Computed values

[DFT-PBEsol] zinc-blende stannous sulfide: unit cell volume = 263.4 Å³, number of atoms in the cell = 8, volume per atom = 32.92 Å³
[DFT-HSE06] Pd7Ag (space group #225): conventional cell volume (32 atoms) = 487.4 Å³, volume per atom = 15.23 Å³
[PBEsol+D3(BJ)] CuAu-ordered Ga2AsP: unit cell volume = 84.86 Å³, number of formula units Z = 1
[DFT-r2SCAN] NaAuSn2Cl6 (space group #205): conventional cell volume = 1195 Å³, number of atoms in the cell = 40
[DFT-r2SCAN] Mg6Pd (space group #63): volume of the unit cell (Z = 4) = 575.7 Å³, volume per atom = 20.56 Å³
[DFT-PBEsol] Rb2Pt4Se3S3 (space group #1): cell volume = 301.7 Å³, number of formula units Z = 1
[DFT-r2SCAN] TaVC2 (space group #160): unit-cell volume (hexagonal axes) = 151.4 Å³, number of formula units Z = 3, volume per atom = 12.62 Å³
[DFT-r2SCAN] Ag3SF (space group R3): unit cell volume (hexagonal axes) = 2191 Å³, number of formula units Z = 24
[DFT-PBEsol] Ca3Au2Cd2Sb4 (space group #164): unit cell volume (Z = 1) = 287.4 Å³
[DFT-r2SCAN] Au2In2Te3Se (space group #1): volume of the conventional unit cell = 249.6 Å³, number of formula units Z = 1
[PET-OMAD-S (machine-learned potential)] AgPdO2 (space group Pmmm): cell volume V = 53.69 Å³, number of atoms in the cell = 4
[DFT-r2SCAN] Pd5Ga3 (space group #55): unit cell volume (16 atoms) = 233.0 Å³, volume per atom = 14.56 Å³
[DFT-PBEsol] Mg3La3NiPd2 (space group #189): conventional cell volume = 203.5 Å³, number of atoms in the cell = 9
[r2SCAN+rVV10] Ba2MgTi3O9 (space group #123): unit cell volume (15 atoms) = 180.9 Å³
[PET-OMAD-S (machine-learned potential)] Sn3As4 (space group #176): cell volume V (14 atoms) = 438.4 Å³, volume per atom = 31.32 Å³
[MACE-MPA-0 (machine-learned potential)] hafnium zirconate (HfZrO4) (space group #88): conventional cell volume (24 atoms) = 277.0 Å³